Calculated properties

- Pb₂TiBiSe₆ (R3̄): PBEsol+DMFT electronic heat capacity coefficient γ 11.18 mJ/(mol K²)
- Be₂GaPN₄ (I4̄2m): r2SCAN, harmonic, at constant volume harmonic heat capacity at 298 K by r2SCAN 107.2 J/(mol K)
- Y5BiTe4 (Immm): r2SCAN+rVV10 energy above hull 23 meV/atom, cohesive energy 4.90 eV/atom, states at Fermi level 0.52 per eV per atom, unenhanced Sommerfeld coefficient 12.2 mJ/(mol K²), density 6.58 g/cm³, formation energy with spin-orbit coupling -1.460 eV/atom
- ZrNb2ReS8 (P3m1): PBEsol+DMFT electronic heat capacity coefficient γ 19.88 mJ/(mol K²)
- α-quartz GeO2 (P3221): PET-OMAD-S (machine-learned potential) entropy at 298.15 K 59.55 J/(mol K) [experiment: standard entropy = 55 J/(mol K) (β, trigonal)]
- Ca₂RuO₄ (I4/mmm): PBEsol+DMFT electronic heat capacity coefficient γ 16.030 mJ/(mol K²)
- Ta₂W₂Mo (C2/m): PBEsol+DMFT electronic heat capacity coefficient γ 5.530 mJ/(mol K²)
- K₆O₂IBr (P4/mmm): r2SCAN+rVV10 vibrational entropy (50 K) 82 J/(mol K), vibrational entropy (100 K) 188 J/(mol K), vibrational entropy (200 K) 332 J/(mol K), vibrational entropy (298 K) 425 J/(mol K), vibrational entropy (600 K) 596 J/(mol K), vibrational entropy (1000 K) 722 J/(mol K)
- Cu₁₁As₃ (Amm2): DFT-r2SCAN energy above hull 50 meV/atom, cohesive energy 3.63 eV/atom, states at Fermi level 0.19 per eV per atom, unenhanced Sommerfeld coefficient 6.3 mJ/(mol K²), density 8.71 g/cm³
- MnNiAl₂ (I4/mmm): r2SCAN, quasi-harmonic to first order, at constant pressure, with the electrons' part, if any heat capacity at constant pressure at 300 K by r2SCAN 93.2 J/(mol K)
- Mg₂ZrPd (F4̄3m): DFT-r2SCAN energy above hull 60 meV/atom, cohesive energy 3.64 eV/atom, states at Fermi level 0.16 per eV per atom, unenhanced Sommerfeld coefficient 1.52 mJ/(mol K²), density 5.53 g/cm³
- Ca₅Pt₂Sn₅ (C2/m): DFT-r2SCAN energy above hull 104 meV/atom, cohesive energy 3.94 eV/atom, states at Fermi level 0.52 per eV per atom, unenhanced Sommerfeld coefficient 14.6 mJ/(mol K²), density 6.37 g/cm³, formation energy with spin-orbit coupling -0.761 eV/atom